First-principles data

Formula; Symmetry; Case; Functional; Remark; Result
AgMg2GeSe4; I-42m; -; r2SCAN+rVV10; -; "Fermi-level DOS projected onto Ag 4d orbitals (per eV per Ag atom) 0.073; Fermi-level DOS projected onto Ge 4s orbitals (per eV per Ge atom) 0.69; Fermi-level DOS projected onto Ge 4p orbitals (per eV per Ge atom) 0.018; Fermi-level DOS projected onto Se 4p orbitals (per eV per Se atom) 0.42"
monoclinic tribarium tungstate (Ba3WO6); C2/m, no. 12; -; r2SCAN+SOC; -; r2SCAN+SOC band gap 3.03 eV
tetragonal Hf4AlSi; I422, no. 97; (312) slab; r2SCAN+rVV10; -; surface energy γ 2.41 J m⁻²
orthorhombic Cu2MnTe3; Fdd2, no. 43; -; r2SCAN; -; enthalpy of formation -0.20 eV/atom
tetragonal neodymium ditelluride (NdTe2); P4/nmm, no. 129; -; HSE06, corrected for spin-orbit coupling; -; enthalpy of formation -1.45 eV/atom
amorphous 54SiO2·25.5Al2O3·20.4La2O3; -; -; r2SCAN+rVV10; "a learned potential made the glass; this method failed its lab check; its conductivities tend to be low"; κAF at 600 K 0.898 W/m·K
amorphous Ge40Te22Se38; -; -; r2SCAN+rVV10; "a learned potential made the glass; this method failed its lab check; its conductivities tend to be low"; κAF at 600 K 0.157 W/m·K
orthorhombic Au14InAl; Amm2, no. 38; -; r2SCAN; -; "unsigned quadrupole coupling constant (QCC) of Al 4.54 MHz; position of the highest-frequency peak in the aluminum NQR spectrum 1.21 MHz"
tetragonal La2ScMgO; P4/mmm, no. 123; -; r2SCAN; -; "width of the photon-energy range with hyperbolic dispersion 0.00 eV; absorptive part ε2 of the interband dielectric function averaged from 800 to 2500 nm 29"
ZrCo4Si2; P42/mnm; -; r2SCAN; -; "400–700 nm absorption cross section per volume of a sphere in water in the small-particle limit 17 μm²/μm³; 700–1350 nm absorption cross section per volume of a sphere in water in the small-particle limit 4.0 μm²/μm³"
orthorhombic La7Co2Sn3; Cmmm, no. 65; 119Sn Mössbauer spectroscopy; r2SCAN; -; mean IS (vs. CaSnO3 or SnO2) 1.87 mm/s
MoP on c-BN(001); -; -; r2SCAN with HSE06 band edges; this method failed its lab check; "φBn 2.90 eV; φBp 2.88 eV"
monoclinic Zr4Co2In5; P2/m, no. 10; -; r2SCAN+rVV10; -; "shear modulus μ 63 GPa; Young's modulus (Y) 158 GPa"
tetragonal FeCo4Zn3; P4/mmm, no. 123; -; MACE-MPA-0 (machine-learned potential); -; softest optical mode frequency at q = 0 (negative if unstable) 100.6 cm-1
monoclinic Pt2Ag5Au4; P2/m, no. 10; -; r2SCAN; -; Fermi-level DOS including spin-orbit effects 0.33 per eV per atom
T′-La2PdO4; -; -; r2SCAN; has imaginary modes; minimum phonon frequency (negative if imaginary) -184 cm-1